{"compound": "BiScO3", "space_group": "R3c", "system": "Cl on O's site", "method": "r²SCAN with HSE06 band edges", "remark": "further charges may be stable", "zero-phonon line for hole capture in charge state -1 [eV]": 3.38, "relaxation energy for hole capture in charge state -1 [eV]": 0.79, "average phonon energy for hole capture in charge state -1 [meV]": 43, "lower bound on the Huang–Rhys factor S for hole capture in charge state -1": 18.4, "classical energy barrier for hole capture by multiphonon emission at charge -1 [eV]": 2.12, "luminescence band maximum for radiative capture of a hole by the defect with charge -1 [eV]": 2.59}